First-principles data

[DFT-r2SCAN] calcium monoaluminate (CaAl2O4) (Fd-3m): density = 3.49 g/cm³, formation energy with respect to competing phases = 148 meV per atom, E_coh = 6.13 eV/atom [measured: CaAl2O4 (P21/c): density 2.98 g/cm³]
[r²SCAN+U] YCu3Co4O12 (Im-3): density = 6.59 g/cm³
[DFT-r2SCAN] Cs2GaP (cesium gallium phosphide) (I-4): density = 3.76 g/cm³, E_coh = 2.24 eV/atom, density of states at the Fermi energy = 0.592 per eV per atom
[r²SCAN+U] BaSrMn2O6 (Fm-3m): density = 6.24 g/cm³, formation energy with respect to competing phases = 104 meV per atom
[r²SCAN+U] TiWO5 (titanium tungsten oxide) (P-1): density = 6.60 g/cm³, formation energy with respect to competing phases = 30 meV per atom
[DFT-r2SCAN] Hf2Pt3In2 intermetallic (I4/mmm): density = 14.25 g/cm³, formation energy with respect to competing phases = 165 meV per atom, E_coh = 5.73 eV/atom, density of states at the Fermi energy = 0.51 per eV per atom
[DFT-r2SCAN] BaSrCe2O6 (Pmc21): density = 6.03 g/cm³, formation energy with respect to competing phases = 18 meV per atom, E_coh = 6.30 eV/atom
[r²SCAN+D4] TiSeS (P2_1/m): density = 4.17 g/cm³, formation energy with respect to competing phases = 0 meV per atom, density of states at the Fermi energy = 0.07 per eV per atom